formula, symmetry, functional, result
BiAsOS2, P4/nmm, r2SCAN+D3(BJ), volume of the unit cell (10 atoms) 188.6 Å³
Ni3Cu5, "Fmmm, No. 69", EAM (force field), cell volume (32 atoms) 367.4 Å³; volume per atom 11.48 Å³
Nb3Ag, "Cmmm, No. 65", WC, unit cell volume 139.5 Å³; number of atoms in the cell 8
Cs3CeDy3Se8, R-3m, r2SCAN+rVV10, "volume of the conventional unit cell (hexagonal axes, 45 atoms) 1522 Å³"
Ti4MnSi3, "I4/mcm, No. 140", r2SCAN, volume of the conventional unit cell (Z = 4) 464.3 Å³; volume per atom 14.51 Å³
In2NSb, R3m, PBEsol, conventional cell volume (hexagonal axes) 282.0 Å³; number of atoms in the cell 12
U2B2N, "R-3m, No. 166", r2SCAN, volume of the unit cell (hexagonal axes) 184.8 Å³; number of atoms in the cell 15; volume per atom 12.32 Å³
AuBi3, "Fm-3m, No. 225", LDA, conventional cell volume (Z = 4) 417.7 Å³
Sc3Zr3Al2, "Pmmm, No. 47", r2SCAN, volume of the conventional unit cell 169.4 Å³; number of formula units Z 1
NbW2Mo, "Immm, No. 71", HSE06, unit cell volume (Z = 2) 129.0 Å³
Ga3AlN2P2, "Cmm2, No. 35", LDA, unit cell volume 238.1 Å³; number of formula units Z 2
Ir2CoAl3, "P4/mmm, No. 123", MACE-MPA-0 (machine-learned potential), cell volume (Z = 1) 77.93 Å³